Simulation summary

formula, space group, functional, remark, result
Heusler TiPd2In, -, LAK, -, cell volume 278.3 Å³; number of atoms in the cell 16
CuInZrSe2S, Cmcm, r²SCAN+rVV10, -, cell volume (Z = 4) 522.5 Å³
Hf4SnS6Se4, P3m1, r²SCAN+D3(BJ), -, cell volume 355.0 Å³; number of formula units Z 1; volume per atom 23.66 Å³
BaZn2O3, Immm, vdW-DF3-opt2, -, cell volume (12 atoms) 160.1 Å³
Pb3Sn3S2Se4, P-3m1, r2SCAN, -, cell volume 329.2 Å³; number of formula units Z 1; volume per atom 27.44 Å³
Hf2MoPd, Cmmm, PBEsol, doubtful: it relaxed to a cell whose proportions differ from the given one's by over 8%, cell volume (Z = 2) 141.1 Å³; volume per atom 17.64 Å³
Ca3SnGe5P6, Cm, PBEsol, -, cell volume (30 atoms) 623.1 Å³; volume per atom 20.77 Å³
HfZr2TaSe8, C2/m, PBE+D3(BJ), -, cell volume (Z = 2) 558.5 Å³; volume per atom 23.27 Å³